With HSE06 + SOC, we obtain for mobile holes (h⁺) in SnHgAg2SeS3 (Cm) a Seebeck coefficient at 600 K (doping 1e+18 per cm³) of 634 μV/K, a Seebeck coefficient at 600 K (doping 1e+19 per cm³) of 438 μV/K, a Seebeck coefficient at 600 K (doping 1e+20 per cm³) of 257 μV/K and a Seebeck coefficient at 600 K (doping 1e+21 per cm³) of 128 μV/K.

With HSE06 + SOC, we obtain for electrons in LaMg2TaN4 (Pmn21) a Seebeck coefficient at 600 K (doping 1e+18 per cm³) of -500 μV/K, a Seebeck coefficient at 600 K (doping 1e+19 per cm³) of -304 μV/K and a Seebeck coefficient at 600 K (doping 1e+20 per cm³) of -128 μV/K.

With r2SCAN + SOC, we obtain for mobile holes (h⁺) in B20 GaPd (remark: The undoped crystal's own electrons and holes change the coefficient by 10 μV/K or more up to 10²¹ per cm³ at 300 K, up to 10²¹ at 600 K and up to 10²¹ at 900 K, and the second set's often at heavier doping and lower temperature too. Those values hang on the overlap, and on giving electrons and holes the same relaxation time. HSE06 gives these bands no gap) a Seebeck coefficient at 600 K (doping 1e+18 per cm³) of 16 μV/K, a Seebeck coefficient at 600 K (doping 1e+19 per cm³) of 16 μV/K, a Seebeck coefficient at 600 K (doping 1e+20 per cm³) of 16 μV/K and a Seebeck coefficient at 600 K (doping 1e+21 per cm³) of 17 μV/K.

With HSE06 + SOC, we obtain for electrons in Na2PtC2 (P-3m1) a Seebeck coefficient at 600 K (doping 1e+18 per cm³) of -469 μV/K, a Seebeck coefficient at 600 K (doping 1e+19 per cm³) of -294 μV/K and a Seebeck coefficient at 600 K (doping 1e+20 per cm³) of -123 μV/K.